AlNaS2 (P-3m1) / DFT (PBEsol) / volume of the conventional unit cell (4 atoms) 71.34 Å³ / volume per atom 17.84 Å³
La3SiBr3 (I4132) / r²SCAN+rVV10 / cell volume 1803 Å³ / number of atoms in the cell 56 / volume per atom 32.19 Å³
CuLi2I4 (P-42m) / r²SCAN+rVV10 / unit cell volume 232.8 Å³ / number of atoms in the cell 7 / volume per atom 33.25 Å³
RhCoAs2 (Pmc21) / hybrid DFT (HSE06) / volume of the unit cell (8 atoms) 112.4 Å³
Cu4CdHgSn2Se4Te4 (Amm2) / DFT (PBEsol) / conventional cell volume 855.2 Å³ / number of formula units Z 2
InPdHf4 (P2/m) / hybrid DFT (HSE06) / unit cell volume (Z = 1) 125.9 Å³
AuNaBr2 (R-3m) / PET-OMat-S (machine-learned potential) / unit cell volume (hexagonal axes, 12 atoms) 313.9 Å³ / volume per atom 26.16 Å³
Ti2ZrCo2Ge4 (C2/m) / DFT (r2SCAN) / unit cell volume (Z = 2) 271.1 Å³ / volume per atom 15.06 Å³
Tl4PbTe3 (I4/mcm) / r²SCAN+rVV10 / volume of the unit cell 1034 Å³ / number of atoms in the cell 32 / volume per atom 32.30 Å³
AuPt5 (P4/mmm) / hybrid DFT (HSE06) / cell volume 93.27 Å³ / number of atoms in the cell 6 / volume per atom 15.54 Å³
CsSnI3 (cesium tin iodide) (Pnma) / DFT (r2SCAN) (remark: it relaxed far from the starting structure) / unit cell volume (Z = 4) 946.6 Å³ / volume per atom 47.33 Å³
ZrAg2MgSe4 (I-4) / DFT (r2SCAN) / unit cell volume (16 atoms) 439.1 Å³
Ti5V3 (P4/mmm) / DFT (LDA) / volume of the unit cell 116.7 Å³ / number of atoms in the cell 8 / volume per atom 14.59 Å³
FeAgAsCl (R3m) / MACE-MPA-0 (machine-learned potential) (remark: not the ground state; doubtful: it relaxed to a cell whose proportions differ from the given one's by over 8%) / cell volume V (hexagonal axes, 12 atoms) 235.0 Å³ / volume per atom 19.59 Å³
CdCa5O6 (C2/m) / DFT (r2SCAN) / unit cell volume 326.2 Å³ / number of formula units Z 2
Nb5C3Te4 (P-3m1) / DFT (PBE) / cell volume 242.0 Å³ / number of atoms in the cell 12
Mo2P3 (P-6m2) / DFT (PBEsol) / unit cell volume (5 atoms) 76.07 Å³ / volume per atom 15.21 Å³
AuK4RbAs2 (R-3m) / DFT (PBEsol) / volume of the unit cell (hexagonal axes, Z = 3) 762.6 Å³ / volume per atom 31.77 Å³
MoScN2 (R-3m) / DFT (r2SCAN) / cell volume (hexagonal axes) 126.5 Å³ / number of atoms in the cell 12 / volume per atom 10.54 Å³
CuY (Pm-3m) / DFT (r2SCAN) / cell volume V (2 atoms) 41.64 Å³
BaPa(PO4)2 (C2/c) / DFT (r2SCAN) / cell volume 643.2 Å³ / number of formula units Z 4 / volume per atom 13.40 Å³
Zr2Ag2In3Sn (Fmmm) / DFT (r2SCAN) / conventional cell volume (Z = 4) 666.4 Å³ / volume per atom 20.82 Å³
LaZrSbO6 (P312) / DFT (LDA) / unit cell volume (9 atoms) 126.6 Å³ / volume per atom 14.06 Å³
Hg2Zn3STe4 (R3m) / PET-OMat-S (machine-learned potential) / cell volume V (hexagonal axes) 914.9 Å³ / number of formula units Z 3 / volume per atom 30.50 Å³